Crystal	Symmetry	System	Functional	Result
WTa₅	P-3m1	at 8 gigapascals	DFT (PBEsol)	min. optical phonon freq. at Γ (imag. as negative) 109.2 cm⁻¹
ZnLiAsO₄	I-4	-	AM05	min. optical phonon freq. at Γ (imag. as negative) 154.6 cm⁻¹
Ti4Ga2CN	P-3m1	-	DFT (PBEsol)	min. optical phonon freq. at Γ (imag. as negative) 95.67 cm⁻¹; ρph(300 K) in the ab plane 24.57 uOhm cm; c-axis resistivity due to electron-phonon scattering at 300 K 45.82 uOhm cm; EPC constant λ 0.509; mean free path le of conduction electrons at 300 K 8.752 nm
Cu₂Ge	Fm-3m	-	hybrid DFT (HSE06)	min. optical phonon freq. at Γ (imag. as negative) 136.2 cm⁻¹
B₃N₂P	Imm2	-	GFN1-xTB (tight binding)	min. optical phonon freq. at Γ (imag. as negative) 352.2 cm⁻¹
InAuPd₂	P4/mmm	-	DFT (r2SCAN)	min. optical phonon freq. at Γ (imag. as negative) 95.82 cm⁻¹
MoV₂	Fmmm	-	DFT (PBEsol)	min. optical phonon freq. at Γ (imag. as negative) 165.6 cm⁻¹; EPC constant λ 0.529; mean free path le of conduction electrons at 300 K 5.567 nm
BaSrNi4	Immm	-	MACE-MPA-0 (machine-learned potential)	min. optical phonon freq. at Γ (imag. as negative) 73.18 cm⁻¹
Cd₂YSbO₆	R3	-	hybrid DFT (HSE06)	min. optical phonon freq. at Γ (imag. as negative) 88.40 cm⁻¹
Nb₂HfN	P4/nmm	+3% equibiaxial strain in (001), other strain components zero	DFT (PBEsol)	min. optical phonon freq. at Γ (imag. as negative) 70.48 cm⁻¹
BeCd3S3Se	P3m1	at 1 GPa	SG4	min. optical phonon freq. at Γ (imag. as negative) 29.42 cm⁻¹
ZnMgS₂	I-42d	ε = +3% along [110], all other strain components zero	DFT (r2SCAN)	min. optical phonon freq. at Γ (imag. as negative) 104.7 cm⁻¹